{"formula": "CrNbO4", "sg": "I4_1md", "xc": "r2SCAN", "magnetization M [μB per atom]": 0.00}
{"formula": "Zr10Ga3Sb3", "sg": "P-62m", "xc": "r2SCAN", "N(E_F) [per eV per atom]": 0.47}
{"formula": "Cr2MnP", "sg": "I-4", "case": "spin polarization neglected", "xc": "r2SCAN", "theoretical density [g/cm³]": 7.13, "cohesion energy [eV per atom]": 3.51, "density of states at the Fermi level [per eV per atom]": 0.961}
{"formula": "LaNi2Ge2", "sg": "I4/mmm", "xc": "r2SCAN", "mean Bader charge on lanthanum atoms [e]": 1.55, "mean Bader charge on nickel atoms [e]": -0.32, "mean Bader charge on germanium atoms [e]": -0.46}
{"formula": "Mg2Pd3In3", "sg": "R-3m", "xc": "r²SCAN, from the optical spectrum", "Drude plasma frequency [eV]": 6.35}
{"formula": "RuIr3Si2", "sg": "Pmc2_1", "xc": "r2SCAN", "average QTAIM atomic volume of Ru [Å³]": 14.3, "average QTAIM atomic volume of Ir [Å³]": 16.6, "average QTAIM atomic volume of Si [Å³]": 7.9}
{"formula": "spinel MgV2O4", "sg": "Fd-3m", "case": "uniaxially strained by -0.8% along [001]", "xc": "MS-B86bl", "remark": "not the ground state", "theoretical bandgap [eV]": 0.00}
{"formula": "InSiTe3", "sg": "C2/m", "case": "electrons", "xc": "r²SCAN + SOC", "remark": "The undoped crystal's own electrons and holes change the coefficient by 10 μV/K or more up to 10¹⁸ per cm³ at 600 K and up to 10¹⁹ at 900 K, and the second set's often at heavier doping and lower temperature too. Those values hang on the gap, and on giving electrons and holes the same relaxation time. r2SCAN usually makes a gap too narrow. HSE06 gives these bands a gap of 0.91 eV", "peak thermoelectric power factor per relaxation time at room temperature [×10¹⁰ W/(m K² s)]": 8.4, "peak thermoelectric power factor per relaxation time at 600 K [×10¹⁰ W/(m K² s)]": 24, "peak thermoelectric power factor per relaxation time at 900 K [×10¹⁰ W/(m K² s)]": 39}
{"formula": "CuB6AsSe", "sg": "Pmna", "xc": "r2SCAN", "volume [Å³ per atom]": 12.1}
{"formula": "Mg3Sb2", "sg": "P-3m1", "xc": "r²SCAN's bands fitted to HSE06's (with spin-orbit coupling)", "E_g used (HSE06+SOC) [eV]": 0.48}
{"formula": "(1 3 0)-oriented C49 ZrSi2 surface", "experimental value": "ZrSi2 (Cmcm): work function 3.9 eV (approximate mid-value of reported values)", "xc": "r2SCAN", "work function [eV]": 4.22}
{"formula": "Rb5NaAs2", "sg": "P6_3/mmc", "xc": "r²SCAN+rVV10", "splitting of the top two valence bands [eV]": 0.00}
{"formula": "SrRhTeO6", "sg": "P-31c", "xc": "r2SCAN", "298 K rms displacement ⟨u_c²⟩^(1/2) of oxygen atoms [Å]": 0.096, "u_rms of O perpendicular to c at 298 K [Å]": 0.088}
{"formula": "MgHgTe2", "sg": "Pmn2_1", "xc": "r²SCAN+rVV10", "remark": "without LO-TO splitting", "ω_max(Γ) [cm⁻¹]": 269}
{"formula": "Hf2CuPdAl2", "sg": "C2/m", "xc": "SevenNet-0 (machine-learned potential)", "wavenumber of the lowest-lying optical phonon at the Brillouin zone centre (negative if imaginary) [cm⁻¹]": 50.83}
{"formula": "In2Se3-oct on MoS2", "xc": "r²SCAN+rVV10", "binding energy per unit area [meV/Å^2]": 15.43, "van der Waals gap [Å]": 3.409, "interface dipole energy [eV]": 0.082}